Calculated properties

formula  symmetry  system  lab value  method  remark  result
LaTaO4  Pbca, #61  p-type carriers  -  HSE06 + SOC  -  S at carrier concentration 1e+18 cm⁻³ and T = 600 K 723 μV K⁻¹; S at carrier concentration 1e+19 cm⁻³ and T = 600 K 525 μV K⁻¹; S at carrier concentration 1e+20 cm⁻³ and T = 600 K 335 μV K⁻¹; S at carrier concentration 1e+21 cm⁻³ and T = 600 K 170 μV K⁻¹
D024 ZrPt3  P63/mmc, #194  -  -  r²SCAN + SOC  The undoped crystal's own electrons and holes change the coefficient by 10 μV/K or more up to 10²⁰ per cm³ at 300 K, up to 10²¹ at 600 K and up to 10²¹ at 900 K, and the second set's often at heavier doping and lower temperature too. Those values, of which some even have their sign reversed, hang on the overlap, and on giving electrons and holes the same relaxation time. HSE06 gives these bands no gap  intrinsic electrical conductivity divided by the relaxation time at 300 K 75 ×10¹⁸ per Ω m s; intrinsic electrical conductivity divided by the relaxation time at 600 K 75 ×10¹⁸ per Ω m s; intrinsic electrical conductivity divided by the relaxation time at 900 K 76 ×10¹⁸ per Ω m s
ReTe2  P-1, #2  -  -  r²SCAN+rVV10  -  elastic constant C11 175 GPa; elastic constant C12 36.2 GPa; elastic constant C13 15.7 GPa; elastic constant C22 180 GPa; elastic constant C23 9.8 GPa; elastic constant C33 34.6 GPa
Ag2In2SiSe6  Cc  -  -  r²SCAN+rVV10  -  incompressibility 36 GPa
γ-MnP4  -  at a temperature of 300 K  -  r²SCAN  -  single-grain lattice thermal conductivity κ_l (a axis, 100 nm grain) 23 W m-1 K-1; b-axis κ_ph within one 100 nm crystallite 18 W m-1 K-1; intragranular κ_lat along the c axis (grain size 100 nm) 17 W m-1 K-1
Sr2AuP  Fm-3m, #225  -  -  BLYP  -  minimum optical phonon frequency ω_min at the Γ point (imaginary modes negative) 75.53 cm^-1
Ca3Mg7Cu4  C2/m  -  -  r²SCAN  -  D(E_F) 0.48 per eV per atom
Ag2CdGeTe4  I-42m, #121  -  -  PBEsol  -  C44 20.15 GPa; highest Γ-point phonon frequency of the simulation cell 216.7 cm^-1; ν_H 0.363; longitudinal sound velocity v_l (polycrystalline) 3.292 km s⁻¹; transverse sound velocity v_t of the polycrystalline aggregate 1.526 km s⁻¹; Debye temperature Θ_D from the average sound velocity 162.5 K
ErMgAg  P-62m, #189  -  -  r²SCAN  -  elastic shear modulus 21 GPa; Young's modulus E 58 GPa
Hg3S2Te  Cc, #9  (010) facet, 13.0 Å thick  -  HSEsol  -  surface electron affinity (EA) 4.75 eV
NbNi4Ag  F-43m, #216  -  -  r²SCAN  -  ε_2^inter(0.5 eV) 106; ε_2^inter(0.75 eV) 95; ε_2^inter(1 eV) 50; ε_2^inter(1.25 eV) 53; ε_2^inter(1.5 eV) 41; ε_2^inter(2 eV) 22
Cu2NiF5  Cmcm  -  -  r²SCAN+U  -  centroid of the Cu-projected phonon DOS 157 cm^-1; centroid of the Ni-projected phonon DOS 229 cm^-1; centroid of the F-projected phonon DOS 265 cm^-1
AlInGa2As3Sb  Amm2, #38  -  -  PBEsol  -  minimum optical phonon frequency ω_min at the Γ point (imaginary modes negative) 23.34 cm^-1
AgF2  Pbcn, #60  (010) facet, 10.6 Å thick  -  r²SCAN  -  surface formation energy 0.85 J m-2
rutile MgF2  P42/mnm, #136  -  electronic permittivity = 1.9 (rutile)  PBEsol  -  high-frequency relative permittivity 2.04
GeAs2  Pbam, #55  p-type carriers  -  r²SCAN + SOC  The undoped crystal's own electrons and holes change the coefficient by 10 μV/K or more up to 10¹⁸ per cm³ at 900 K, and the second set's often at heavier doping and lower temperature too. Those values hang on the gap, and on giving electrons and holes the same relaxation time. r2SCAN usually makes a gap too narrow. HSE06 gives these bands a gap of 1.24 eV  highest power factor normalised by the relaxation time at 300 K 11 ×10¹⁰ W/(m K² s); highest power factor normalised by the relaxation time at 600 K 20 ×10¹⁰ W/(m K² s); highest power factor normalised by the relaxation time at 900 K 26 ×10¹⁰ W/(m K² s)
K2Cd(SeCN)4·2H2O  C2/c, #15  -  -  r²SCAN+rVV10  -  distance to the convex hull 232 meV atom⁻¹; energy of cohesion 4.17 eV atom⁻¹; mass density 2.83 g cm⁻³
Zr3TiSn4O12  Pm, #6  (021) facet  -  r²SCAN  may be polar  surface formation energy 1.34 J m-2
HfNb2Tc  Immm, #71  -  -  r²SCAN  -  elastic shear modulus 79 GPa; Young's modulus E 207 GPa
Ba3FeMo2O9  P4mm, #99  -  -  r²SCAN  -  ΔH_f -2.58 eV atom⁻¹
YHf2Zr3N6  C2/m, #12  -  -  r²SCAN  -  distance between the nearest hafnium and nitrogen atoms 2.25 Å; distance between the nearest zirconium and nitrogen atoms 2.25 Å; distance between the nearest yttrium and nitrogen atoms 2.36 Å
TiNb2Fe2Pd  I4mm, #107  -  -  PBEsol  -  calculated VBM–CBM gap 0.00 eV
SrCaSn2As2  P4mm  -  -  r²SCAN+rVV10  -  Sn 5s electron count per atom (filled states) 1.5; occupied Sn 5s band centre relative to E_F -7.25 eV; Sn 5p electron count per atom (filled states) 2.5; As 4s electron count per atom (filled states) 1.7; occupied As 4s band centre relative to E_F -10.37 eV; As 4p electron count per atom (filled states) 4.4
Sr23Ca8MoO32  P4/mmm, #123  -  -  r²SCAN  -  mass density 4.70 g cm⁻³; signed distance to the hull of all other phases (positive above) 88 meV atom⁻¹; energy of cohesion 5.33 eV atom⁻¹
Sc2Se3  Fddd, #70  V_Se[0] center, 16e (0.37, 0.12, 0.12), Se-rich environment  -  r²SCAN  -  E_f 3.55 eV
YScCS  P-6m2, #187  -  -  MS1  -  ΔH_f -1.39 eV atom⁻¹
HfCu5Al4  P4/mmm, #123  -  -  HSE06  -  average volume per atom 14.0 A^3/atom
hR3-CaSi2  -  -  -  r²SCAN  -  principal component of the electric field gradient at the calcium site -1.55 ×10²¹ V/m²; EFG asymmetry (Ca) 0.00; absolute value of the nuclear quadrupole coupling constant of calcium 1.53 MHz; highest ν_NQR(Ca) 0.328 MHz; principal component of the electric field gradient at the silicon site -2.87 ×10²¹ V/m²; EFG asymmetry (Si) 0.00
alpha-Al2O3  -  Li_i center, at the allowed chemical potentials that minimize its formation energy  -  r²SCAN with HSE06 band edges  -  formation energy ΔE_f with the Fermi level at the center of the bandgap 1.24 eV
Ba2YAlS5  Cmc21, #36  at a temperature of 300 K  -  r²SCAN+rVV10  -  50% thermal conductivity accumulation frequency 43 cm^-1; 90% thermal conductivity accumulation frequency 140 cm^-1
MgCu2GeTe4  I-42m  at 4 GPa  -  LDA  -  average volume per atom 25.5 A^3/atom
ScReC2  R3m, #160  (02-21) facet  -  r²SCAN  -  surface formation energy 2.79 J m-2